{"compound": "La4Co2Ag", "space_group": "Cmcm", "method": "r²SCAN", "net magnetic moment [μB/atom]": 0.00}
{"compound": "Mg2NiCr3S8", "space_group": "R-3m", "method": "r²SCAN", "net magnetic moment [μB/atom]": 0.57}
{"compound": "Lu3BC3", "space_group": "Cmcm", "method": "r2SCAN+rVV10", "net magnetic moment [μB/atom]": 0.00}
{"compound": "TiNi₂Rh", "space_group": "P4/mmm", "method": "r²SCAN", "net magnetic moment [μB/atom]": 0.18}
{"compound": "Ti2TaAu2N2", "space_group": "R-3m", "method": "r²SCAN", "net magnetic moment [μB/atom]": 0.00}
{"compound": "NiSi₃P₄", "space_group": "Pmn2₁", "method": "r²SCAN", "net magnetic moment [μB/atom]": 0.00}
{"compound": "CoMnWO₆", "space_group": "P3̄1c", "method": "r2SCAN+U", "net magnetic moment [μB/atom]": 0.00}
{"compound": "Cs₂LiCrH₆", "space_group": "P3̄m1", "system": "FM state", "method": "r²SCAN", "net magnetic moment [μB/atom]": 0.30}
{"compound": "Ce₆Si₄S₁₇", "space_group": "P1̄", "method": "r²SCAN", "net magnetic moment [μB/atom]": 0.07}
{"compound": "K₂NpHfS₄", "space_group": "P2/m", "method": "r²SCAN", "net magnetic moment [μB/atom]": 0.00}
{"compound": "AcRuO4Cl", "space_group": "C2/m", "method": "r²SCAN", "net magnetic moment [μB/atom]": 0.00}
{"compound": "FrCuFeF6", "space_group": "P1", "method": "r2SCAN+U", "net magnetic moment [μB/atom]": 0.00}
{"compound": "TcGe", "space_group": "P2₁3", "method": "r²SCAN", "net magnetic moment [μB/atom]": 0.00}
{"compound": "Zr₄Ni₄GaGe₂As", "space_group": "R3m", "method": "r²SCAN", "net magnetic moment [μB/atom]": 0.00}
{"compound": "RhPd₄Pt₄", "space_group": "I4/mmm", "method": "r²SCAN", "net magnetic moment [μB/atom]": 0.52}
{"compound": "CuMg₂TeO₆", "space_group": "P1", "method": "r²SCAN", "net magnetic moment [μB/atom]": 0.00}